First-principles data

Crystal & Space group & Theory & Result \\
\hline
SrCuSCl & No. 129 & DFT-HSE06 & unit cell volume (Z = 2) 170.1 Å³ \\
La$_{3}$Ni$_{2}$ & No. 139 & DFT-r2SCAN & unit cell volume 259.2 Å³; number of formula units Z 2 \\
Pt$_{7}$Pd & No. 225 & DFT (LDA) & unit cell volume (32 atoms) 472.0 Å³; volume per atom 14.75 Å³ \\
Ba$_{5}$V$_{5}$O$_{14}$ & No. 164 & r2SCAN+U & unit cell volume 350.2 Å³; number of formula units Z 1 \\
palladium & No. 139 & EAM (force field) & unit cell volume (2 atoms) 30.13 Å³ \\
(SF$_{6}$)(F$_{2}$) & No. 15 & r2SCAN+rVV10 & unit cell volume 900.0 Å³; number of atoms in the cell 72 \\
Mg$_{2}$ScCu$_{3}$ & No. 123 & MACE-MPA-0 (machine-learned potential) & unit cell volume (Z = 1) 97.33 Å³ \\
EuNi$_{4}$B & No. 191 & PBE+U & unit cell volume 155.2 Å³; number of atoms in the cell 12 \\
H$_{12}$CuPbN$_{2}$O$_{6}$ & No. 2 & SevenNet-0+D3(BJ) (machine-learned potential) & unit cell volume 176.4 Å³; number of formula units Z 1 \\
Ca$_{2}$Cd$_{2}$As$_{3}$ & No. 12 & DFT-r2SCAN & unit cell volume (Z = 4) 678.2 Å³ \\
TlAgAuS2 & P2/c & DFT-r2SCAN & unit cell volume 236.3 Å³; number of atoms in the cell 10; volume per atom 23.63 Å³ \\
NaSn & No. 63 & rev-vdW-DF2 & unit cell volume (8 atoms) 222.1 Å³ \\
In$_{4}$Bi & No. 164 & PBEsol+D3(BJ) & unit cell volume (Z = 1) 126.7 Å³ \\
La$_{4}$RhAl & No. 216 & DFT-r2SCAN & unit cell volume 2815 Å³; number of formula units Z 16; volume per atom 29.32 Å³ \\
Li$_{3}$MnNb$_{3}$O$_{7}$ & No. 156 & r2SCAN+U & unit cell volume 138.6 Å³; number of atoms in the cell 14 \\
MgTa2N4 & Fd-3m & DFT-r2SCAN & unit cell volume (56 atoms) 678.7 Å³ \\
ScCsSe$_{2}$O$_{8}$ & No. 164 & DFT-PBEsol & unit cell volume 225.5 Å³; number of formula units Z 1 \\
La2AlInO2 & P4mm & N12 & unit cell volume (6 atoms) 133.7 Å³ \\
2H graphite (carbon) & - & DFT (LDA) & unit cell volume 34.64 Å³; number of atoms in the cell 4; volume per atom 8.661 Å³ \\
La$_{3}$Te$_{2}$S & No. 164 & SevenNet-0 (machine-learned potential) & unit cell volume (Z = 1) 185.6 Å³ \\
MnFeAu2 & I4/mmm & DFT-r2SCAN & unit cell volume (Z = 2) 126.8 Å³ \\
MnCo2Al4 & R-3m & DFT-r2SCAN & unit cell volume (hexagonal axes, 21 atoms) 277.2 Å³ \\
AcScSO6 & P312 & optB88-vdW & unit cell volume (Z = 1) 117.9 Å³ \\
Ca$_{2}$MnTaO$_{6}$ & No. 11 & r2SCAN+U & unit cell volume 235.8 Å³; number of atoms in the cell 20; volume per atom 11.79 Å³ \\